Calculated properties

r²SCAN gives Ca₅TiSn₄B₁₀O₃₀ (P-1) an elastic modulus c24 of 30.5 GPa, an elastic modulus c25 of -8.3 GPa, an elastic modulus c26 of -7.5 GPa, an elastic modulus c34 of 38.2 GPa, an elastic modulus c35 of 14.3 GPa and an elastic modulus c36 of -4.3 GPa. PBEsol predicts that C4H24Cl2N8NiO8Se4 (P-1) has a magnetic moment of 0.0 Bohr magnetons per atom. r²SCAN predicts that CuPt-ordered AlGaAs₂ (at T = 300 K) has an a-axis lattice thermal conductivity of 46 W m⁻¹ K⁻¹, a κ_ph ∥ b of 46 W m⁻¹ K⁻¹ and a κ_L along c of 39 W m⁻¹ K⁻¹. In experiments on Al0.5Ga0.5As (alloy, F-43m), the thermal conductivity is 11 W/(m K) (alloy). HSE06 gives PaCCl (C2/m) a calculated direct band gap of 0.79 eV.